Computed values

## Si2Sb3 in P-1
r2SCAN+rVV10 results
unit cell volume (Z = 16): 2181 Å³

## Ca4In2O in I4_1/amd
r2SCAN+D3(BJ) results
unit cell volume (28 atoms): 654.8 Å³

## Pb2NbZrO6 in Fm-3m
PBE results
unit cell volume (Z = 4): 566.6 Å³

## MnP-type palladium monosilicide in Pnma
HSE06 results
unit cell volume (Z = 4): 116.9 Å³

## Nb2ZrTiO8 in I4/mmm
MACE-MPA-0 (machine-learned potential) results
unit cell volume: 254.1 Å³
number of atoms in the cell: 24

## MgSnSbBi in R3m
PBEsol results
unit cell volume (hexagonal axes, 12 atoms): 426.6 Å³

## CaPbTl2Se2I2 in R3m
rev-vdW-DF2 results
unit cell volume (hexagonal axes, Z = 3): 827.3 Å³

## TiMnS4 in P2/m
BEEF-vdW results
unit cell volume (Z = 1): 123.7 Å³
volume per atom: 20.62 Å³

## KRbAuBr3Cl in Pm
HSE06 results
unit cell volume: 252.0 Å³
number of atoms in the cell: 7
volume per atom: 36.01 Å³

## In2AlGaSe4 in I-42m
PET-OMAD-S (machine-learned potential) results
unit cell volume (16 atoms): 394.9 Å³

## Gd3MoC7 in Cmcm
PBE+U results
unit cell volume (44 atoms): 552.6 Å³

## Y4P3Bi in Pm-3m
MS2 results
unit cell volume (8 atoms): 198.3 Å³